DFT-r2SCAN gives hexagonal CuPd₂Zn₃Zr₃ (P-62m, no. 189) a states at the Fermi level per eV per atom of its element (Zr 4d) of 1.13, a states at the Fermi level per eV per atom of its element (Pd 4d) of 0.16, a states at the Fermi level per eV per atom of its element (Cu 3d) of 0.11 and a states at the Fermi level per eV per atom of its element (Zn 3d) of 0.011.

r2SCAN+rVV10 gives Ca2AgAuSb2 (Pm) a states at the Fermi level per eV per atom of its element (Ca 3d) of 0.010, a states at the Fermi level per eV per atom of its element (Ag 4d) of 0.002, a states at the Fermi level per eV per atom of its element (Au 5d) of 0.002, a states at the Fermi level per eV per atom of its element (Sb 5s) of 0.00 and a states at the Fermi level per eV per atom of its element (Sb 5p) of 0.014.